Simulation summary

baddeleyite-type TiO2 (P21/c), (001) surface, 12.3 Å film; DFT (PBEsol); E_vac − E_CBM 4.97 eV; vs experiment: TiO2 (rutile, P42/mnm): surface electron affinity = 4 eV (single crystal, vacuum-reduced n-type, derived using Au work function 4.9 eV, Au Schottky barrier height)
BaCaGa4P4 (11-20) (P-3m1, trigonal), 7.9 Å film; r2SCAN meta-GGA; E_vac − E_CBM 3.08 eV
A-type yttrium(III) oxide (11-20), 5.5 Å film; DFT (PBE); E_vac − E_CBM 1.72 eV; vs experiment: Y2O3 (Ia-3): surface electron affinity = 1.84 eV
indium(II) selenide, atomically thin sheet; DFT (PBE); E_vac − E_CBM 3.63 eV